MACE-MPA-0 (machine-learned potential) run on Cd2SnSiSb4 (I-42m) finished: unit-cell volume = 542.1 Å³, number of atoms in the cell = 16, volume per atom = 33.88 Å³
MS0 run on copper ditelluride (CuTe2) (Pnnm) finished: unit-cell volume = 142.3 Å³, number of atoms in the cell = 6, volume per atom = 23.71 Å³
MACE-MPA-0 (machine-learned potential) run on intermetallic MgAg4Cd2Sn (R-3m) finished: unit-cell volume (hexagonal axes) = 475.0 Å³, number of atoms in the cell = 24
MACE-MPA-0 (machine-learned potential) run on potassium palladium cadmium chloride (K2PdCd2Cl8) (C2/m) finished: unit-cell volume (26 atoms) = 740.6 Å³, volume per atom = 28.49 Å³
PET-OMat-S (machine-learned potential) run on MoRu2Cu (P4/mmm) finished: unit-cell volume = 55.49 Å³, number of formula units Z = 1, volume per atom = 13.87 Å³
DFT-r2SCAN run on lanthanum platinum silicide (La2PtSi3) (Fddd) finished: unit-cell volume (96 atoms) = 2116 Å³
B3LYP run on CaGe3Se4 (Cm) finished: unit-cell volume = 441.8 Å³, number of formula units Z = 2
GFN1-xTB (tight binding) run on gallium aluminum phosphide (GaAl2P3) (I-4m2) finished: unit-cell volume = 261.2 Å³, number of atoms in the cell = 12, volume per atom = 21.77 Å³